DFT results

Formula, Space group, System, Functional, Result
BiBrPo, P3m1, +1% uniaxial deformation along [11-20], DFT (LDA), calculated smallest direct gap 0.627 eV
Cd2MgSSe2, Cmc21, "V_{Mg} defect, under the most favorable growth conditions for the defect", r2SCAN+rVV10 with HSE06 band edges, formation energy with Fermi level at valence band top (charge -2) 4.31 eV
AsBO3Sr3, P63/mmc, electrons, HSE06 + SOC, Seebeck coefficient at 300 K (doping 1e+18 per cm³) -328 μV/K; Seebeck coefficient at 300 K (doping 1e+19 per cm³) -146 μV/K; Seebeck coefficient at 300 K (doping 1e+20 per cm³) -47 μV/K
Al2BaO14P4, P-1, Si_{Al} defect, hybrid DFT (HSE06), transition level above valence band (+1/-1) 6.24 eV; transition level below conduction band (+1/-1) 1.23 eV